Simulation summary

With r²SCAN + spin-orbit coupling, we obtain for BaCaZnSb2 (Cmc21) (remark: The undoped crystal's own electrons and holes change the coefficient by 10 μV/K or more up to 10¹⁸ per cm³ at 300 K, up to 10¹⁹ at 600 K and up to 10¹⁹ at 900 K, and the second set's often at heavier doping and lower temperature too. Those values, of which some even have their sign reversed, hang on the gap, and on giving electrons and holes the same relaxation time. r2SCAN usually makes a gap too narrow. HSE06 gives these bands a gap of 0.36 eV) an intrinsic Seebeck coefficient along the a axis at 300 K of -282 uV/K, an intrinsic Seebeck coefficient along the a axis at 600 K of -187 uV/K, an intrinsic Seebeck coefficient along the a axis at 900 K of -156 uV/K, a Seebeck coefficient Sb of the undoped material at 600 K of 72 uV/K and a Seebeck coefficient Sb of the undoped material at 900 K of 62 uV/K.